Simulation summary

At the r2SCAN level, hexagonal Sn₂Ga₃NiY₃ (P-62m, no. 189) shows a conventional cell volume (9 atoms) of 194.2 Å³.
At the SevenNet-0 (machine-learned potential) level, orthorhombic ruthenium tetraphosphide (C222₁, no. 20) shows a cell volume V (Z = 4) of 312.9 Å³.
At the MACE-MPA-0 (machine-learned potential) level, tetragonal Co₄Fe₃ (I4/mmm, no. 139) shows a unit cell volume (14 atoms) of 162.2 Å³.
According to MEAM (force field), tetragonal NiFeMn₂ (P4/mmm, no. 123) has a unit-cell volume (8 atoms) of 94.84 Å³.
At the GFN1-xTB (tight binding) level, rhombohedral ordered In₀.₅Ga₀.₅P (R-3m, no. 166) shows a unit cell volume (hexagonal axes) of 592.9 Å³ and a number of atoms in the cell of 24.
At the HSE06 level, gamma-Ni₃Mo shows a cell volume V (Z = 2) of 91.41 Å³.
At the r2SCAN+U+rVV10 level, NaLiCoBr4 (I-4) shows a unit cell volume (14 atoms) of 402.8 Å³.
According to r2SCAN, WMo (Cmmm) has a volume of the unit cell (4 atoms) of 63.12 Å³ and a volume per atom of 15.78 Å³.
At the PBE+D3(BJ) level, monoclinic arsenic tritelluride (C2/m, no. 12) shows a volume of the conventional unit cell of 544.2 Å³ and a number of formula units Z of 4.
According to PBE+D3(BJ), Bi7AsTe4 (P3m1) has a cell volume of 384.1 Å³ and a number of atoms in the cell of 12.
According to HSE06, tetragonal InAuSe₂ (I-42m, no. 121) has a unit cell volume (16 atoms) of 476.0 Å³ and a volume per atom of 29.75 Å³.
At the MACE-MPA-0 (machine-learned potential) level, Ba3ZrSn2O9 (P-3m1) shows a volume of the conventional unit cell of 223.5 Å³ and a number of formula units Z of 1.
At the PBEsol level, tetragonal V₄ScC₄ (I4/m, no. 87) shows a volume of the unit cell (Z = 2) of 185.6 Å³.
At the r2SCAN+rVV10 level, monoclinic ZnRhBa₂N (P2₁/m, no. 11) shows a unit cell volume (10 atoms) of 257.7 Å³.
At the LDA level, cubic IrNaK₂H₆ (Fm-3m, no. 225) shows a unit cell volume (40 atoms) of 484.6 Å³.
At the r2SCAN level, monoclinic Ba₂AgO₄H (Cm, no. 8) shows a volume of the unit cell (Z = 2) of 269.8 Å³ and a volume per atom of 16.86 Å³.